First-principles data

Within r2SCAN+D3(BJ), a (10-11)-oriented surface of magnesium hafnate (MgHfO₃) (space group R-3) (13.1 Å film) is found to have a surface energy σ of 1.89 J/m².
TiLaSe₃ (space group Pnma) was studied in r2SCAN, where its EFG Vzz (La) equals -2.73 ×10²¹ V/m², its EFG asymmetry parameter η at the La site equals 0.65, its absolute value of the nuclear quadrupole coupling constant of lanthanum equals 13.6 MHz, its position of the highest-frequency peak in the lanthanum NQR spectrum equals 2.78 MHz, its EFG Vzz (Ti) equals 4.35 ×10²¹ V/m² and its EFG asymmetry parameter η at the Ti site equals 0.05.
Hf₂CrTl₂S₆ (space group C2/m) was studied in r2SCAN, where its separation of the two highest valence bands in the VBM spin channel equals 1.21 eV.
A missing Pt atom (VPt) in PtMgSr₃O₆ (space group R-3c) was studied in r2SCAN with HSE06 band edges, where its E(0/-2) - E_VBM equals 1.20 eV, its E_CBM - E(0/-2) equals 3.29 eV, its E(-3/-4) - E_VBM equals 1.85 eV and its E_CBM - E(-3/-4) equals 2.64 eV.
Within HSE06 with spin–orbit coupling, electrons in Cu2MgSiSe2S2 (space group Fmm2) is found to have a peak thermoelectric power factor per relaxation time at room temperature for a thermopower magnitude of 100 μV/K or more of 1.9 ×10¹⁰ W/(m K² s) and a peak thermoelectric power factor per relaxation time at 600 K for a thermopower magnitude of 100 μV/K or more of 5.4 ×10¹⁰ W/(m K² s).
Within r2SCAN, hexagonal GaYO₃ (space group P6₃cm) is found to have a Kurtz–Perry effective second-harmonic generation coefficient dKP of 0.47 pm/V, a maximum second-order NLO coefficient d for co-polarized fundamental and SH waves of 0.76 pm/V and a Miller coefficient of 0.019 pm/V.
Within r2SCAN, a CuFeSb(1 0 0) slab (space group P4/nmm) (outermost layer CuFeSb, subsurface CuFeSb) is found to have an electron work function of 4.45 eV.
Within Meep, on r2SCAN, A15 niobium-tin is found to have a wire-grid polarizer extinction ratio at 193 nm of 22.2 dB and a WGP transmittance at 193 nm of 32 %.
Within r2SCAN+U, vanadium(III) fluoride (VF₃) (space group P2₁/c) is found to have an effective density of states in the valence band at room temperature of 4.3e+20 cm^-3 and a separation of the two highest valence bands in the VBM spin channel of 0.00 eV.
Within r2SCAN, InCa₃N₃ (space group Cmcm) is found to have a root-mean-square displacement of Ca along one axis at 298 K of 0.083 Å, a root-mean-square displacement of In along one axis at 298 K of 0.079 Å and a root-mean-square displacement of N along one axis at 298 K of 0.089 Å.
Au2AgAl (space group Imm2) was studied in r2SCAN, where its ε2 at 0.5 eV excluding the intraband (Drude) term equals 51, its ε2 at 0.75 eV excluding the intraband (Drude) term equals 60, its ε2 at 1 eV excluding the intraband (Drude) term equals 52, its ε2 at 1.25 eV excluding the intraband (Drude) term equals 40, its ε2 at 1.5 eV excluding the intraband (Drude) term equals 27 and its ε2 at 2 eV excluding the intraband (Drude) term equals 14.
Within r2SCAN, Al₅Ga₁₂Zn₂ (space group C2/m) is found to have a shortest Zn–Ga bond length of 2.65 Å, a smallest aluminum–aluminum separation d_min of 2.68 Å and a shortest Ga–Al bond length of 2.71 Å.